Calculated properties

r2SCAN predicts that Fr4Ag3AuS4 (space group C2/m) has a cell volume of 857.3 Å³ and a number of atoms in the cell of 24.
PBEsol predicts that BiAg₂LiRb₃Sb (space group Pm) has a unit cell volume of 275.1 Å³, a number of formula units Z of 1 and a volume per atom of 34.39 Å³.
r2SCAN+U predicts that Cd₃Ge₃Mo₂O₁₂ (space group Ia-3d) has a volume of the unit cell (Z = 8) of 1954 Å³.
PET-MAD-S 1.6 (machine-learned potential) gives BaSb₂O₆ (space group P-31m) a unit cell volume (Z = 1) of 142.9 Å³.
SevenNet-0+D3(BJ) (machine-learned potential) gives InOF (space group Fddd) a conventional cell volume of 622.1 Å³, a number of atoms in the cell of 48 and a volume per atom of 12.96 Å³.
LDA predicts that InAuTi (space group F-43m) has a cell volume of 237.1 Å³ and a number of formula units Z of 4.
r2SCAN+D4 predicts that S (space group Pm-3m) has a unit-cell volume of 16.76 Å³, a number of atoms in the cell of 1 and a volume per atom of 16.76 Å³.
PET-OMAD-S (machine-learned potential) predicts that TaV3C4 (space group Cmmm) has a unit cell volume (Z = 2) of 149.4 Å³.
r2SCAN predicts that Ta₂NiO₆ (space group Cmmm) (remark: not the ground state) has a unit cell volume of 408.8 Å³, a number of atoms in the cell of 36 and a volume per atom of 11.35 Å³.
HSE06 gives Ag2O (space group Fm-3m) a unit cell volume of 189.1 Å³ and a number of atoms in the cell of 12.
PET-OMat-S+D3(BJ) (machine-learned potential) gives MoSeTe (space group P3m1) a cell volume of 262.8 Å³, a number of atoms in the cell of 12 and a volume per atom of 21.90 Å³.
PBE0 gives Zn₂BeCdO₄ (space group I-42m) a volume of the conventional unit cell (Z = 2) of 178.3 Å³.
MACE-MPA-0+D3(BJ) (machine-learned potential) predicts that Cs2AcLaS3O (space group Pm) has a unit cell volume (Z = 1) of 244.8 Å³.
rev-vdW-DF2 predicts that Be2Cl3I (space group Cm) has a unit cell volume (12 atoms) of 308.5 Å³.
PBEsol gives V₂Te₃ (space group R-3) (remark: not the ground state) a conventional cell volume (hexagonal axes) of 688.2 Å³, a number of atoms in the cell of 30 and a volume per atom of 22.94 Å³.
r2SCAN predicts that Mo₄Zn₂CuRb₃O₁₆ (space group I-42d) has a unit cell volume (Z = 4) of 1683 Å³.
r2SCAN predicts that Sn₃SrBa (space group Cmcm) has a conventional cell volume of 722.4 Å³ and a number of atoms in the cell of 20.
PBE+D3 gives CuBiS2 (space group Amm2) a conventional cell volume (Z = 2) of 161.0 Å³.
PBE gives Cu₈K₃Se₆ (space group C2/m) a cell volume of 712.0 Å³, a number of formula units Z of 2 and a volume per atom of 20.94 Å³.
r2SCAN+rVV10 predicts that AuCsSe₃ (space group C2/c) has a conventional cell volume of 620.6 Å³ and a number of formula units Z of 4.
PET-OMat-S (machine-learned potential) predicts that RuHf₆TeSe (space group P-6) has a cell volume (9 atoms) of 183.6 Å³.
PBE gives Ca4Se3Te (space group Cm) a unit cell volume of 610.5 Å³ and a number of formula units Z of 2.
r2SCAN+rVV10 predicts that orthorhombic MgSiN₂ (space group Pna2₁) has a unit-cell volume of 169.0 Å³ and a number of atoms in the cell of 16.
PBE predicts that Sr2MnGaO5 (space group Ima2) has a unit cell volume (Z = 4) of 490.7 Å³.